Crystal; Space group; System; Theory; Mean atomic volume [A^3/atom]
BaSrSnS₄; Ama2; -; MACE-MPA-0 (machine-learned potential); 30
K₄Y₃NpS₈; R3̄m; -; r2SCAN+rVV10; 26
Ti5VSe10; P-1; -; DFT (r2SCAN); 21
Ti₄RhPd; P4/mmm; -1% (001) biaxial strain; DFT (r2SCAN); 15
Hf4Ta3Mo4Os; C2/m; -; DFT (r2SCAN); 18
MgHCl; P6₃/mmc; +1.5% (112̄0) biaxial strain; PET-OMat-S (machine-learned potential); 20
RuPd₄IrSi₃; Amm2; -; HISS; 14
Y₃Mg₃Pd₂Au; P6̄2m; -; DFT (r2SCAN); 22